First-principles data

compound, symmetry, system, theory, result
ScZrFeNi, "P4mm, tetragonal", -, r2SCAN, shear elastic modulus 48.9 GPa; modulus of elasticity 128 GPa; Poisson ratio (ν) 0.30; density ρ 6.49 g/cm3; inverse volume compressibility 108 GPa; universal anisotropic index 0.36
La3CuGa10, Pmmm, -, r2SCAN, spectral width of the hyperbolic regime 0.00 eV; average imaginary part of the interband relative permittivity (800–2500 nm) 35
MnIr4Ga3, "I4/mmm, tetragonal", -, r2SCAN, elastic stiffness constant C11 386 GPa; elastic stiffness constant C12 155 GPa; elastic stiffness constant C13 186 GPa; elastic stiffness constant C33 345 GPa; elastic stiffness constant C44 115 GPa; elastic stiffness constant C66 79.6 GPa
MgZr4InC2, "P-6m2, hexagonal", -, HSE06, ΔHf -0.71 eV atom⁻¹
In9Sn2Bi, "P4/mmm, tetragonal", -, r2SCAN, volume-normalised absorption cross-section of a small spherical particle in water over 400–700 nm 5.7 μm²/μm³; volume-normalised absorption cross-section of a small spherical particle in water over 700–1350 nm 1.2 μm²/μm³
(100)-oriented Nb2Pd surface, "I4/mcm, tetragonal", film thickness 6.3 Å, PBEsol, surface energy per unit area 2.17 J/m2
AsOF, P21, -1% biaxial strain in the (010) plane, HSE06+BSE, exciton binding energy (lowest direct state) 1.145 eV; excitation energy of the lowest-lying bright excitonic state 4.449 eV; index of refraction at 589 nm (excitons included) 1.973
Sr2InGaO5, "Cmc21, orthorhombic", -, r2SCAN, Fröhlich coupling constant α for electrons 1.62; conduction-band polaron binding energy 98 meV; polaron mass for electrons 0.44 m₀; hole Fröhlich parameter αh 5.28; hole polaron binding energy 343 meV; effective longitudinal optical phonon frequency 59 meV